MnCu₃ (P6₃/mmc, No. 194) by r2SCAN meta-GGA -> net magnetic moment 0.00 μB per formula unit
MnHgSeTe (Cm) by WC -> net magnetic moment 0.00 μB per formula unit
CsAlTiO₄ (I-4, No. 82) by r²SCAN+rVV10 -> net magnetic moment 0.00 μB per formula unit
Cs₃Np₂OCl₁₀ (I4/mmm, No. 139) by r²SCAN+rVV10 -> net magnetic moment 0.00 μB per formula unit
ScAl (I-4, No. 82) by r2SCAN meta-GGA (remark: the magnetic order is undecided) -> net magnetic moment 0.09 μB per formula unit
Nb3HTe2 (Imm2) by r²SCAN+rVV10 -> net magnetic moment 0.00 μB per formula unit
CaGeO₂(O₂) (Pmma, No. 51) by r2SCAN meta-GGA -> net magnetic moment 0.00 μB per formula unit
Pr₃SiBr₅ (C2/m, No. 12) by r²SCAN+rVV10 (remark: 4f moments left out) -> net magnetic moment 0.00 μB per formula unit